Simulation summary

| Compound | Space group | Case | Functional | Remark | Net magnetic moment [μB/atom] |
|---|---|---|---|---|---|
| Y6Si2C | P2_1/c, #14 | - | r2SCAN meta-GGA | - | 0.37 |
| Mg2CoF6 | R3, #146 | - | r2SCAN+U | - | 0.33 |
| LaTaSi | P4/nmm, #129 | - | r2SCAN meta-GGA | - | 0.00 |
| SrMoAsO6 | P312, #149 | - | r2SCAN+U | - | 0.00 |
| Tm2Mn3Ge5 | P4/mnc, #128 | - | r2SCAN meta-GGA | 4f moments left out | 0.28 |
| LiSr2Ni16 | R3m | - | r2SCAN meta-GGA | - | 0.49 |
| Co6CAs2 | P-31m, #162 | at 10 GPa | HSE06 hybrid DFT | - | 1.23 |
| Pt4Au3In | P4/mmm, #123 | - | r2SCAN meta-GGA | - | 0.00 |